Computed values

formula & space group & theory & result \\
\hline
BaPd4B & Pnma & DFT-r2SCAN & cell volume V (Z = 4) 417.8 Å³ \\
cubic SrSnO3 & Pm-3m & PBE+D3 & unit cell volume (Z = 1) 69.92 Å³ \\
GaPdFeMn & F-43m & MACE-MPA-0 (machine-learned potential) & unit cell volume (16 atoms) 217.9 Å³; volume per atom 13.62 Å³ \\
Os3Ru3Th2B2 & R-3m & DFT-r2SCAN & conventional cell volume (hexagonal axes, Z = 3) 461.7 Å³ \\
Pt5W & P4/mmm & OFR2 & cell volume (6 atoms) 90.94 Å³; volume per atom 15.16 Å³ \\
CdZr5 & P4/mmm & PET-MAD-S 1.6 (machine-learned potential) & cell volume V 137.0 Å³; number of formula units Z 1 \\
In2B5N4As3 & Cm & DFT-r2SCAN & unit cell volume 369.3 Å³; number of formula units Z 2 \\
BC8 C & - & PET-OMat-S (machine-learned potential) & volume of the unit cell (16 atoms) 90.15 Å³ \\
BiCoNb3 & P2_1/m & SG4 & volume of the conventional unit cell (Z = 2) 180.6 Å³ \\
Ni2BaAs2 & C2/m & DFT-PBE & unit cell volume 205.1 Å³; number of atoms in the cell 10; volume per atom 20.51 Å³ \\
Nb3Li2NaO6 & Cm & DFT-HSE06 & unit cell volume (Z = 2) 241.7 Å³ \\
TaCsSe3 & P6_3mc & DFT-r2SCAN & unit cell volume (Z = 2) 316.3 Å³; volume per atom 31.63 Å³ \\